With r2SCAN meta-GGA, we obtain for Hg2In3 (R-3m) a shear modulus of 9 GPa and a Young's modulus of 24 GPa. Calculations on interstitial N in Sr3P6O6N8 (P-3) with HSE06 hybrid DFT (remark: further charges may be stable) yield a transition level above valence band (-1/-3) of 2.31 eV and a transition level below conduction band (-1/-3) of 3.70 eV.